Computed values

Formula & Space group & Theory & Remark & Result \\
\hline
orthorhombic Sr₂SnTiO₆ & #25 & LAK & - & volume of the unit cell (10 atoms) 130.0 Å³ \\
B2NP & P-4m2 & AM05 & - & volume of the unit cell 34.59 Å³; number of atoms in the cell 4; volume per atom 8.648 Å³ \\
Mg2HgSe2Te & Cmc21 & r2SCAN & - & volume of the unit cell (Z = 4) 704.4 Å³ \\
orthorhombic NiCu₃O₆ & #65 & vdW-DF & doubtful & volume of the unit cell (Z = 2) 215.4 Å³ \\
trigonal Ga₂AlB₃N₆ & #156 & LDA & - & volume of the unit cell (12 atoms) 116.7 Å³; volume per atom 9.725 Å³ \\
orthorhombic K₂CdAu₄S₄ & #72 & r2SCAN & - & volume of the unit cell 1100 Å³; number of atoms in the cell 44; volume per atom 25.01 Å³ \\
NiZnGa4 & C2/m & PBEsol & - & volume of the unit cell (12 atoms) 194.8 Å³; volume per atom 16.23 Å³ \\
RuCoSi2 & P21 & PBEsol & - & volume of the unit cell (Z = 2) 95.56 Å³ \\
monoclinic KBS₄O₁₄ & #9 & r2SCAN & - & volume of the unit cell (160 atoms) 2334 Å³ \\
orthorhombic In₄GaSb₃P₂ & #44 & PET-MAD-S 1.6 (machine-learned potential) & - & volume of the unit cell 591.7 Å³; number of formula units Z 2 \\
hexagonal Pd₃Cd & #194 & r2SCAN & - & volume of the unit cell 127.3 Å³; number of formula units Z 2; volume per atom 15.91 Å³ \\
tetragonal Sc₄Se₅ & #87 & r2SCAN & - & volume of the unit cell 398.5 Å³; number of formula units Z 2 \\